Simulation summary

compound	space group	functional	result
BaFeMo2O8	C2/m, No. 12	r2SCAN+U	first-neighbor distance r(Mo–O) 1.75 Å; first-neighbor distance r(Fe–O) 2.08 Å; first-neighbor distance r(Ba–O) 2.78 Å
Na4CdUO6	C2/m, No. 12	r2SCAN	first-neighbor distance r(U–O) 2.04 Å; first-neighbor distance r(Cd–O) 2.29 Å; first-neighbor distance r(Na–O) 2.33 Å
Pt(NH3)2(OH)Cl·H2O	P21/c, No. 14	r2SCAN+rVV10	first-neighbor distance r(H–O) 0.98 Å; first-neighbor distance r(N–H) 1.02 Å; first-neighbor distance r(Pt–O) 2.01 Å; first-neighbor distance r(Pt–Cl) 2.31 Å
Mg3MnI8	R-3m	r2SCAN+U+rVV10	first-neighbor distance r(Mg–I) 2.92 Å; first-neighbor distance r(Mn–I) 2.92 Å
LaAgGa	C2/m, No. 12	r2SCAN	shortest Ga–Ga distance 2.51 Å; first-neighbor distance r(Ag–Ga) 2.70 Å; first-neighbor distance r(La–Ag) 3.19 Å
Nd4PmTm3Se8	R-3m, No. 166	r2SCAN+rVV10	first-neighbor distance r(Tm–Se) 2.83 Å; first-neighbor distance r(Pm–Se) 2.90 Å; first-neighbor distance r(Nd–Se) 2.93 Å
ordered Cs1.5Na0.5NpS3	C2/m, No. 12	r2SCAN+rVV10	first-neighbor distance r(Np–S) 2.72 Å; first-neighbor distance r(Na–S) 2.93 Å; first-neighbor distance r(Cs–S) 3.37 Å
TiNbO4(OH)	Pnma, No. 62	r2SCAN+rVV10	first-neighbor distance r(O–H) 1.01 Å; first-neighbor distance r(Nb–O) 1.73 Å; first-neighbor distance r(Ti–O) 1.76 Å
Ac2IrHg	R-3m, No. 166	r2SCAN	first-neighbor distance r(Ac–Ir) 2.99 Å; first-neighbor distance r(Ac–Hg) 3.49 Å
strontium iron niobate	P4/mmm, No. 123	r2SCAN+U	first-neighbor distance r(Nb–O) 1.95 Å; first-neighbor distance r(Fe–O) 2.00 Å; first-neighbor distance r(Sr–O) 2.81 Å
TiCrC	P-62m, No. 189	r2SCAN	first-neighbor distance r(Cr–C) 2.11 Å; first-neighbor distance r(Ti–C) 2.34 Å
Hg2TeO4	C2/c, No. 15	r2SCAN+rVV10	first-neighbor distance r(Te–O) 1.87 Å; first-neighbor distance r(Hg–O) 2.12 Å
In12Bi3Sb	P4/mmm	r2SCAN+rVV10	first-neighbor distance r(In–Bi) 3.28 Å; shortest In–In distance 3.28 Å; first-neighbor distance r(In–Sb) 3.28 Å
CdAt2	P-3m1, No. 164	r2SCAN+rVV10	first-neighbor distance r(Cd–At) 3.08 Å
Pd5Pt2Cu5	C2/m, No. 12	r2SCAN	first-neighbor distance r(Pd–Cu) 2.62 Å; shortest Pd–Pd distance 2.65 Å; first-neighbor distance r(Pt–Cu) 2.65 Å
ordered SrIn1.5Ga2.5	P-4m2, No. 115	r2SCAN	shortest Ga–Ga distance 2.65 Å; first-neighbor distance r(In–Ga) 2.66 Å; shortest In–In distance 2.86 Å; first-neighbor distance r(Sr–Ga) 3.45 Å
Rb2CaNpTe4	P2/m	r2SCAN+rVV10	first-neighbor distance r(Np–Te) 3.04 Å; first-neighbor distance r(Ca–Te) 3.17 Å; first-neighbor distance r(Rb–Te) 3.58 Å
U2Ta6O19	Cmcm	r2SCAN+U	first-neighbor distance r(Ta–O) 1.91 Å; first-neighbor distance r(U–O) 2.24 Å
KLaAg2Sb2	P-3m1, No. 164	r2SCAN+rVV10	first-neighbor distance r(Ag–Sb) 2.74 Å; first-neighbor distance r(La–Sb) 3.35 Å; first-neighbor distance r(K–Ag) 3.64 Å
Sr2Mg4Au3In	P-4m2, No. 115	r2SCAN	first-neighbor distance r(Mg–Au) 2.68 Å; first-neighbor distance r(Mg–In) 2.80 Å; first-neighbor distance r(Sr–Mg) 3.50 Å
PaPu2F12	C2/m	r2SCAN+U	first-neighbor distance r(Pa–F) 2.21 Å; first-neighbor distance r(Pu–F) 2.24 Å
AgZnF3	Pm-3m	r2SCAN	first-neighbor distance r(Zn–F) 1.99 Å; first-neighbor distance r(Ag–F) 2.82 Å
HfMnAl	Imma	r2SCAN	shortest Mn–Mn distance 2.58 Å; first-neighbor distance r(Mn–Al) 2.61 Å; first-neighbor distance r(Hf–Mn) 3.02 Å
YRh2Si	P63/mmc	r2SCAN	first-neighbor distance r(Rh–Si) 2.39 Å; first-neighbor distance r(Y–Rh) 2.99 Å; first-neighbor distance r(Y–Si) 3.18 Å
Pd7Bi2	P42/mnm, No. 136	r2SCAN	shortest Pd–Pd distance 2.78 Å; first-neighbor distance r(Pd–Bi) 2.80 Å
Sr6Ga2N	Fm-3m	r2SCAN	first-neighbor distance r(Sr–N) 2.53 Å; first-neighbor distance r(Sr–Ga) 3.74 Å
LaNiRuAs2	P4/nmm	r2SCAN	first-neighbor distance r(Ni–As) 2.39 Å; first-neighbor distance r(Ru–As) 2.49 Å; first-neighbor distance r(La–As) 3.16 Å
Y5NbN6	C2/m, No. 12	r2SCAN	first-neighbor distance r(Nb–N) 2.25 Å; first-neighbor distance r(Y–N) 2.38 Å
La2AuSb	Cmcm, No. 63	r2SCAN+rVV10	shortest Au–Au distance 3.10 Å; first-neighbor distance r(La–Sb) 3.15 Å
TiCoNiGe	I-4m2, No. 119	r2SCAN	first-neighbor distance r(Co–Ge) 2.54 Å; first-neighbor distance r(Ti–Co) 2.54 Å; first-neighbor distance r(Ti–Ni) 2.54 Å
LaNCl3	P-1, No. 2	r2SCAN+rVV10	shortest N–N distance 1.09 Å; first-neighbor distance r(La–Cl) 2.79 Å
Y2Au3Al	Fmmm, No. 69	r2SCAN	first-neighbor distance r(Au–Al) 2.52 Å; first-neighbor distance r(Y–Au) 3.12 Å